compound	space group	theory	result
Au$_{4}$V	C2/m, #12	BEEF-vdW	unit cell volume (10 atoms) 179.2 Å³
t-AlF$_{3}$	-	r2SCAN	cell volume 747.5 Å³; number of formula units Z 16
C$_{5}$Si$_{4}$Zr	R3m, #160	PBEsol	conventional cell volume (hexagonal axes) 343.2 Å³; number of formula units Z 3
As$_{4}$Mo$_{5}$	I4/m, #87	r2SCAN	volume of the unit cell (Z = 2) 305.3 Å³; volume per atom 16.96 Å³
INO$_{3}$	P$\bar{1}$, #2	r²SCAN+rVV10	unit cell volume (10 atoms) 177.5 Å³
FeO	I4/m, #87	r²SCAN+U	volume of the unit cell 660.5 Å³; number of atoms in the cell 32
Au$_{3}$In$_{2}$Pd	C2/m, #12	PBEsol	cell volume V (24 atoms) 435.9 Å³
BaPt$_{3}$	R$\bar{3}$m, #166	r2SCAN	cell volume (hexagonal axes, 12 atoms) 295.4 Å³; volume per atom 24.62 Å³
Sb$_{2}$Se$_{2}$Te	R3m, #160	PET-OMAD-S+D3(BJ) (machine-learned potential)	cell volume (hexagonal axes) 395.6 Å³; number of formula units Z 3
Bi$_{2}$O$_{3}$	Pbcn, #60	HSE06	unit-cell volume 370.2 Å³; number of atoms in the cell 20; volume per atom 18.51 Å³
NbTaZn$_{2}$	P4mm, #99	mBEEF	conventional cell volume 65.87 Å³; number of formula units Z 1
ZnRhTe	F-43m	vdW-DF2	volume of the unit cell (12 atoms) 266.1 Å³; volume per atom 22.18 Å³